First-principles data

Q: What does DFT-r2SCAN give for the complex formed by a barium atom occupying a hafnium lattice site and a barium atom occupying a hafnium lattice site in monoclinic HfO₂ (remark: Ba_Hf–Ba_Hf(-2) has rearranged away from the named sites)?
A: The metastable transition level above valence band (-1/-2) is 0.67 eV and the metastable transition level above valence band (-2/-3) is 1.46 eV.

Task: estimate the DFT-r2SCAN result for the complex formed by a carbon atom occupying an oxygen lattice site and a hafnium atom occupying a zirconium lattice site in m-ZrO₂.
Answer: metastable transition level above valence band (+5/+4) 1.00 eV, metastable transition level above valence band (+3/+2) 2.26 eV, metastable transition level above valence band (+2/+1) 2.12 eV, metastable transition level above valence band (+1/0) 2.44 eV, metastable transition level above valence band (0/-1) 2.09 eV and metastable transition level above valence band (-1/-2) 2.15 eV

Task: estimate the DFT-HSE06 result for the complex formed by a sulfur atom occupying an oxygen lattice site and a titanium atom occupying a gallium lattice site in monoclinic Ga₂O₃.
Answer: metastable transition level above valence band (+4/+3) 0.43 eV, metastable transition level below conduction band (+4/+3) 3.76 eV, metastable transition level above valence band (+3/+2) 1.84 eV, metastable transition level below conduction band (+3/+2) 2.35 eV, metastable transition level above valence band (+2/+1) 0.74 eV and metastable transition level below conduction band (+2/+1) 3.45 eV

Task: estimate the DFT-HSE06 result for a zirconium vacancy in ordered Hf₀.₅Zr₀.₅O₂ (space group Pc, #7) (modeled as an ordered alloy) (remark: v_Zr can rearrange into a lower defect).
Answer: metastable transition level above valence band (-2/-3) 2.10 eV, metastable transition level below conduction band (-2/-3) 3.49 eV, metastable transition level above valence band (-3/-4) 1.77 eV and metastable transition level below conduction band (-3/-4) 3.81 eV